First-principles data

MgHg₃Se₂Te₂ (space group No. 35) was studied in r²SCAN, where its a equals 8.974 Å, its unit-cell edge length b equals 8.983 Å, its lattice constant c equals 6.309 Å, its density ρ equals 6.786 g/cm³ and its average nearest-neighbour interatomic distance equals 2.685 Å. α-alumina was studied in GW (G₀W₀@r²SCAN), where its theoretical band gap equals 9.7 eV. In experiments on Al2O3 (R-3c), the band gap is 9.0 eV (sapphire). Zr2TiPd9 (space group P4/mmm) was studied in r²SCAN, where its average atomic basin volume of zirconium from Bader analysis equals 12.4 Å³, its average atomic basin volume of titanium from Bader analysis equals 9.9 Å³ and its average atomic basin volume of palladium from Bader analysis equals 16.9 Å³. Tl₂CoNp₃O₁₂ (space group No. 12) was studied in r²SCAN, where its convex hull distance ΔE_hull equals 82 meV atom⁻¹, its cohesive energy (E_coh) equals 5.40 eV/atom, its density ρ equals 7.72 g/cm³ and its heat of formation with spin-orbit effects included equals -2.317 eV/atom. Sr₄Mn₃Ge₃O₁₅ (space group No. 176) was studied in r²SCAN+U, where its intraband plasma frequency equals 0.71 eV, its rms band velocity at the Fermi level equals 1.27 ×10⁵ m/s, its ρ_0 × λ equals 135 ×10⁻¹⁶ Ω m², its lowest plasma frequency ω_p equals 0.61 eV, its maximum Drude plasma frequency equals 0.88 eV and its figure of merit ρλ along the optimal transport axis equals 106 ×10⁻¹⁶ Ω m². CrRh₆Ga (space group No. 123) was studied in GGA-PBEsol, where its density of states within about 0.4 eV of the Fermi energy equals 0.946 states/eV per atom, its near-E_F spin polarization equals 9.56 % and its maximum local spin moment equals 0.948 μB. Tl3Mn2PuSe6 (space group C2/m) was studied in r²SCAN+rVV10, where its electric field gradient (EFG) V_zz at manganese nuclei equals 0.56 ×10²¹ V/m², its (V_xx − V_yy)/V_zz at the Mn site equals 0.13, its magnitude of the Mn quadrupole coupling constant equals 4.49 MHz and its highest Mn NQR frequency equals 1.34 MHz. Within r²SCAN+U, FeTi₃V₂(PO₄)₆ (space group No. 146) is found to have a volume magnetization μ_0M of 0.26 T.